DFT-HSE06 predicts that Be2Na2Si3O9 [Pnma] has a computed smallest direct gap of 6.42 eV and a computed band-gap energy (incl. SOC) of 6.42 eV. DFT-r2SCAN gives AlPt5 [Cmmm] a R at λ = 450 nm of 64 %, a R at λ = 550 nm of 66 %, a R at λ = 633 nm of 66 % and a R at λ = 650 nm of 66 %. PBEsol+U gives Dy2MgS3 [P-3m1] a computed bandgap energy of 0.00 eV. r2SCAN+rVV10 predicts that Al2Ni2Se5 [P-3m1] has a nickel 3d occupation number per atom of 8.6, an occupied Ni 3d band center relative to the valence band maximum of -2.45 eV, an aluminum 3p occupation number per atom of 1.7, a selenium 4p occupation number per atom of 4.7 and an occupied Se 4p band center relative to the valence band maximum of -3.86 eV. DFT-HSE06 predicts that Pb2SeS [R-3m] (2 + 2 superlattice) has a volume of 27.9 Å³/atom. r2SCAN+U+rVV10 predicts that RbKFe2I8 [C2/m] has an E_form of -0.70 eV per atom. DFT-r2SCAN predicts that MgCa2BaSi2O8 [P-3] has an incompressibility of 114 GPa. DFT-r2SCAN predicts that AlWO4 [Cmmm] (+1.2% biaxial strain in the (010) plane) has a lowest ω_opt(Γ) (< 0 if imaginary) of 172.3 cm⁻¹. DFT-r2SCAN gives Zn2MnS3 [Cc] an elastic constant C11 of 118 GPa, an elastic constant C12 of 54.9 GPa, an elastic constant C13 of 45.4 GPa, an elastic constant C22 of 118 GPa, an elastic constant C23 of 45.3 GPa and an elastic constant C33 of 123 GPa. DFT-r2SCAN gives TiZrSc2N4 [P2/m] an electric field gradient (EFG) V_zz at zirconium nuclei of 0.40 ×10²¹ V/m², an EFG asymmetry parameter η at the Zr site of 0.97, a magnitude of e²qQ/h at the Zr site of 1.72 MHz, a highest nuclear quadrupole resonance frequency of zirconium of 0.457 MHz, an electric field gradient (EFG) V_zz at titanium nuclei of -0.61 ×10²¹ V/m² and an EFG asymmetry parameter η at the Ti site of 0.63. DFT-PBEsol predicts that Zr2MgN3 [C2/c] has an E_form of -1.65 eV per atom. r2SCAN+rVV10 gives Al2Sr2O5 [Ima2] a crystal density of 4.63 g/cm³, an E_hull (compound itself excluded from the hull) of 32 meV/atom and a cohesive energy of 6.12 eV per atom. r2SCAN+U gives NH4VP2O7 [P21/c] an electron effective mass m* of 9.30 m_0. r2SCAN+rVV10 predicts that melt-quenched amorphous SiBON (31.6 at.% Si, 8.9 at.% B, 25 at.% O and 34.5 at.% N) (remark: a learned potential made the glass) has a mass per unit volume of 2.610 g/cm³, a modulus of elasticity in tension of 147.541 GPa, a ⟨CN_cation⟩ of 3.733, an average distance between bonded atoms of 1.654 angstrom and a formation energy of -1.693 eV per atom. r2SCAN with HSE06 band edges gives a missing sodium atom in HfNa2Si2O7 [P-1] (site 2i at 0.24 0.39 0.11) (remark: further charges may be stable) a PL FWHM (300 K, electron capture, initial charge 0) of 0.84 eV. DFT-r2SCAN gives Sn2Au4MgLa [R-3m] a La 5d projected DOS at the Fermi level (states/eV per La atom) of 0.61, a La 4f projected DOS at the Fermi level (states/eV per La atom) of 0.11, an Au 5d projected DOS at the Fermi level (states/eV per Au atom) of 0.063, a Sn 5s projected DOS at the Fermi level (states/eV per Sn atom) of 0.049 and a Sn 5p projected DOS at the Fermi level (states/eV per Sn atom) of 0.43. DFT-r2SCAN gives Zr3Ba4O10 [I4/mmm] an E_hull of 0.0 meV/atom, a cohesive energy of 6.66 eV per atom and a crystal density of 6.10 g/cm³. DFT-r2SCAN predicts that IrLaPO [P4/nmm] has a La 5d projected DOS at the Fermi level (states/eV per La atom) of 0.16, a La 4f projected DOS at the Fermi level (states/eV per La atom) of 0.065, an Ir 5d projected DOS at the Fermi level (states/eV per Ir atom) of 0.31, a P 3p projected DOS at the Fermi level (states/eV per P atom) of 0.31 and an O 2p projected DOS at the Fermi level (states/eV per O atom) of 0.030. DFT-r2SCAN predicts that MoSc6O12 [R-3] has an incompressibility of 179 GPa. DFT-r2SCAN gives Sn3SrSe4 [Pm] (remark: signs depend on the cell's orientation) a second-order non-linear optical coefficient d11 of 90.1 pm/V, a second-order non-linear optical coefficient d12 of 64.2 pm/V, a second-order non-linear optical coefficient d13 of 48.6 pm/V, a second-order non-linear optical coefficient d32 of 16.5 pm/V, a second-order non-linear optical coefficient d33 of -7.10 pm/V and a second-order non-linear optical coefficient d31 of -1.54 pm/V. DFT-r2SCAN gives Ni16Fe7B6 [F-43m] an E_hull (compound itself excluded from the hull) of 63 meV/atom and a total density of states (TDOS) at E_F of 0.74 per eV per atom. vdW-DF-cx predicts that TiZrTe [Pnma] has an E_form of -0.67 eV per atom. DD-RSH-CAM gives a missing fluorine atom in Y2K5Si4O13F [P21/m] (remark: further charges may be stable) a (+1/0) thermodynamic transition level above the valence band edge of 5.85 eV, a (+1/0) thermodynamic transition level below the conduction band edge of 2.79 eV, a (0/-1) thermodynamic transition level above the valence band edge of 7.42 eV and a (0/-1) thermodynamic transition level below the conduction band edge of 1.21 eV. r2SCAN+rVV10 predicts that Ag3F4 [R-3m] has an Ag–F nearest-neighbor distance of 2.20 angstrom.